First-principles data

NbRh3B (Pm-3m) by r2SCAN => unit-cell volume 67.65 Å³, number of atoms in the cell 5
TiO2(B) (C2/m) by r2SCAN => unit-cell volume 286.8 Å³, number of formula units Z 8, volume per atom 11.95 Å³
CaMgAuSi$_{2}$ (#119) by PBEsol => unit-cell volume (10 atoms) 190.4 Å³
KInSe (#63) by r²SCAN+rVV10 => unit-cell volume (12 atoms) 370.1 Å³
H-form P$_{4}$O$_{10}$ by r²SCAN+rVV10 => unit-cell volume (hexagonal axes, Z = 6) 1142 Å³
Ca$_{2}$NH (#166) by r2SCAN => unit-cell volume (hexagonal axes) 191.5 Å³, number of formula units Z 3
CrAlGe (Fdd2) by PBE => unit-cell volume (Z = 8) 334.1 Å³
La$_{2}$YAlO$_{6}$ (#12) by SevenNet-0 (machine-learned potential) => unit-cell volume (Z = 2) 268.2 Å³